First-principles data

La6In2C (Fm-3m, no. 225)
functional: DFT (r2SCAN)
remark: the magnetic order is undecided
maximum on-site magnetic moment: 0.05 Bohr magnetons
μ_0M_s: 0.05 T
absolute value of the spin polarization at EF: 12 %

TlCo4NbO7 (P6_3mc, no. 186)
functional: r2SCAN+U
maximum on-site magnetic moment: 2.47 Bohr magnetons
μ_0M_s: 0.00 T
magnetic energy difference ΔE = E_other − EFM (lowest-energy other order): -46.6 meV per magnetic atom